Crystal; Symmetry; Functional; Result
monoclinic TlCr2Se4; P2/m; r2SCAN+rVV10; D(EF) with spin-orbit interaction 0.30 per eV per atom
tetragonal CrMn2Pt9; P4/mmm; DFT-r2SCAN; "D(EF) with spin-orbit interaction 0.97 per eV per atom; E_coh with spin-orbit coupling 5.12 eV/atom"
Zr2TaMn; P4mm; DFT-r2SCAN; "D(EF) with spin-orbit interaction 1.03 per eV per atom; E_coh with spin-orbit coupling 5.40 eV/atom"
trigonal La2Pd3AuSn2; P3m1; DFT-r2SCAN; D(EF) with spin-orbit interaction 0.55 per eV per atom